Simulation summary

compound & space group & case & method & remark & result \\
\hline
Pd$_4$Ti$_2$HfAs$_4$ & Pm & electrons & HSE06 + SOC & - & highest power factor over relaxation time (300 K) 2.0 ×10¹⁰ W/(m K² s); highest power factor over relaxation time (600 K) 3.2 ×10¹⁰ W/(m K² s); highest power factor over relaxation time (900 K) 2.3 ×10¹⁰ W/(m K² s) \\
TaTl$_2$RbTe$_4$ & I222 & - & HSE06 hybrid DFT & - & computed band gap with spin-orbit coupling 0.00 eV \\
PtCo$_2$Zr$_8$ & C2/m & - & r2SCAN meta-GGA & - & computed band gap 0.0 eV \\
AuPd$_2$V & P4/mmm & [100] axis strained uniaxially by +1.5% & SevenNet-0 (machine-learned potential) & - & energy relative to the unstrained cell 1.608 meV/atom; uniaxial stress, positive in tension 2.160 GPa \\
In5Se & P4/mmm & - & r2SCAN meta-GGA & - & unscreened plasma energy of free electrons 5.24 eV; least unscreened plasma energy over polarisations 4.01 eV; lowest plasmon 11.84 eV; plasmonic quality −ε1/ε2 at 633 nm 1.1; sunlight absorbed by an opaque piece 22 %; daylight through a 10 nm film 14 % \\
Au$_2$NiTi & Pmmn & - & r2SCAN meta-GGA & - & quadrupole coupling size (Ni) 13.5 MHz; highest NQR line (Ni) 7.03 MHz \\
MgCd2O3 & P-3m1 & electrons & HSE06 + SOC & - & Seebeck coefficient at 600 K (doping 1e+18 per cm³) -393 μV/K; Seebeck coefficient at 600 K (doping 1e+19 per cm³) -204 μV/K; Seebeck coefficient at 600 K (doping 1e+20 per cm³) -66 μV/K \\
Hf3Ti2Zn3 & Immm & - & r2SCAN meta-GGA & - & computed band gap with spin-orbit coupling 0.00 eV \\
MgSc$_2$O$_4$ & R3m & - & r2SCAN meta-GGA & - & computed band gap 3.3 eV \\
Sc$_5$Y & P$\bar{6}$2m & - & r2SCAN meta-GGA & - & magnetisation 0.30 T; spin polarisation at Fermi level -23 % \\
NiLa$_4$O$_8$ & Cmmm & - & r²SCAN+U + SOC & The undoped crystal's own electrons and holes change the coefficient by 10 μV/K or more up to 10¹⁹ per cm³ at 900 K, and the second set's often at heavier doping and lower temperature too. Those values hang on the gap, and on giving electrons and holes the same relaxation time. HSE06 gives these bands a gap of 2.18 eV & undoped Seebeck coefficient with scattering by density of states (600 K) -332 μV/K; undoped Seebeck coefficient with scattering by density of states (900 K) -87 μV/K \\
lithium thiophosphate & I$\bar{4}$2m & - & HSE06 hybrid DFT & - & computed least direct gap 4.04 eV \\